Computed values

Task: estimate the r²SCAN result for CaIrPtGa2 in P4/nmm.
Answer: electric field gradient Vzz at Ca 0.01 ×10²¹ V/m²

Task: estimate the r²SCAN result for SrAgIn in Pnma.
Answer: electric field gradient Vzz at Sr 2.75 ×10²¹ V/m², strontium electric field gradient (EFG) asymmetry parameter 0.02, size of the Sr NMR quadrupolar coupling CQ 20.3 MHz, highest-frequency Sr NQR line 3.38 MHz, electric field gradient Vzz at Ag 9.57 ×10²¹ V/m² and silver electric field gradient (EFG) asymmetry parameter 0.13

Q: What does r²SCAN give for La4PdPt2 in C2/m?
A: The electric field gradient Vzz at Pd is -13.7 ×10²¹ V/m², the palladium electric field gradient (EFG) asymmetry parameter is 0.57, the size of the Pd NMR quadrupolar coupling CQ is 219 MHz and the highest-frequency Pd NQR line is 62.2 MHz.

Q: What does r²SCAN give for SrGaGeH in P3m1?
A: The electric field gradient Vzz at H is 0.36 ×10²¹ V/m², the hydrogen electric field gradient (EFG) asymmetry parameter is 0.00, the size of the H NMR quadrupolar coupling CQ is 0.025 MHz and the highest-frequency H NQR line is 0.019 MHz.

Q: What does r2SCAN+rVV10 give for Cs4PoSe in P4/mmm?
A: The electric field gradient Vzz at Se is -0.93 ×10²¹ V/m² and the selenium electric field gradient (EFG) asymmetry parameter is 0.00.

Q: What does r²SCAN give for PdZn2In in Cmcm?
A: The electric field gradient Vzz at Pd is 2.71 ×10²¹ V/m², the palladium electric field gradient (EFG) asymmetry parameter is 0.14, the size of the Pd NMR quadrupolar coupling CQ is 43.3 MHz, the highest-frequency Pd NQR line is 12.9 MHz, the electric field gradient Vzz at Zn is -3.05 ×10²¹ V/m² and the zinc electric field gradient (EFG) asymmetry parameter is 0.08.

Task: estimate the r²SCAN result for SrYbSi4N7 in P63mc.
Answer: electric field gradient Vzz at Sr -0.125 ×10²¹ V/m², strontium electric field gradient (EFG) asymmetry parameter 0.21, size of the Sr NMR quadrupolar coupling CQ 0.924 MHz and highest-frequency Sr NQR line 0.153 MHz

Task: estimate the r²SCAN result for Ti6Ge2As in P-62m.
Answer: electric field gradient Vzz at Ge 7.09 ×10²¹ V/m², germanium electric field gradient (EFG) asymmetry parameter 0.00, size of the Ge NMR quadrupolar coupling CQ 33.6 MHz, highest-frequency Ge NQR line 5.60 MHz, electric field gradient Vzz at As -5.89 ×10²¹ V/m² and arsenic electric field gradient (EFG) asymmetry parameter 0.00